| compound | space group | theory | Sn–As nearest-neighbor distance [Å] | K–As nearest-neighbor distance [Å] | Rb–As nearest-neighbor distance [Å] |
|---|---|---|---|---|---|
| trigonal ordered Rb0.5K0.5SnAs | P3m1, trigonal | r2SCAN+rVV10 | 2.72 | 3.28 | 3.40 |